Simulation summary

Compound	Symmetry	Method	Remark	Result
Sc8Sn3Bi	I4mm	MACE-MPA-0 (machine-learned potential)	-	cell volume (24 atoms) 580.3 Å³
YGe3	Cmcm	GGA-PBEsol	-	unit-cell volume 320.2 Å³; number of formula units Z 4
beta-PbO2	P42/mnm	r2SCAN meta-GGA	-	unit cell volume 84.96 Å³; number of formula units Z 2; volume per atom 14.16 Å³
PbCdSn2Se3S	Cm	PET-MAD-S 1.6 (machine-learned potential)	-	volume of the conventional unit cell (16 atoms) 424.1 Å³
ZrNbMo2Si2	Pmn21	r2SCAN+SOC	-	unit cell volume 193.7 Å³; number of formula units Z 2; volume per atom 16.14 Å³
KMnSbO4	R-3	PBE+U	-	cell volume V (hexagonal axes) 774.1 Å³; number of atoms in the cell 42
La4Ag5Au	Amm2	HSE06 hybrid DFT	-	unit-cell volume (Z = 2) 532.6 Å³
ScSbO4	Cmmm	PET-OMat-S+D3(BJ) (machine-learned potential)	-	cell volume (Z = 2) 144.3 Å³
tetrachlorotitanium	P21/c	RPBE	it relaxed far from the starting structure	unit cell volume (20 atoms) 1006 Å³
zinc telluride	R3m	r2SCAN+D4	-	unit cell volume (hexagonal axes) 846.8 Å³; number of formula units Z 15
beta-Sn-type indium monoantimonide	-	GGA-PBEsol	-	cell volume V (Z = 2) 107.1 Å³; volume per atom 26.77 Å³
Ca3Mn2O7	Cmc21	r2SCAN meta-GGA	-	unit cell volume 528.5 Å³; number of atoms in the cell 48